Computed values

| Crystal | Space group | Case | Method | Computed minimum vertical band gap [eV] | experimental value |
|---|---|---|---|---|---|
| Sn6SiO8 | F-43m | at 5 GPa | hybrid DFT (HSE06) | 2.061 | - |
| Al5AsP3Sb | #160 | - | DFT (r2SCAN) | 1.146 | - |
| C10H12N2 | #14 | P = 2 GPa | r2SCAN+rVV10 | 4.007 | - |
| scheelite SrWO4 | I41/a | +1.6% uniaxial strain along [110] | DFT-LDA | 4.386 | - |
| BeSe4Zn3 | #215 | - | DD-r2SCANH | 3.380 | - |
| wurtzite magnesium selenide | #186 | - | DFT-LDA | 2.341 | MgSe (zincblende, F-43m): band gap = 4.0 eV |
| AlGeTe3 | #162 | in the InGeTe3 lattice | evGW0@r2SCAN | 1.805 | - |